Computed values

| Crystal | Symmetry | Method | Result |
|---|---|---|---|
| CrBON | Pmc21 | r²SCAN | convex hull distance ΔE_hull 549 meV/atom; E_coh 5.48 eV per atom; mass per unit volume 4.62 g/cc |
| monoclinic MnO₈P₂W | P2₁/m | r²SCAN+U | convex hull distance ΔE_hull 56 meV/atom; mass per unit volume 4.85 g/cc |
| triclinic CuMnO₁₄P₄Ra₂ | P1 | r²SCAN+U | convex hull distance ΔE_hull 5 meV/atom; mass per unit volume 5.04 g/cc; ΔE_f with SOC -2.639 eV per atom |
| trigonal BiCl₆NaSn | P-31c | r²SCAN+rVV10 | convex hull distance ΔE_hull 28 meV/atom; E_coh 3.07 eV per atom; mass per unit volume 3.68 g/cc; ΔE_f with SOC -1.353 eV per atom |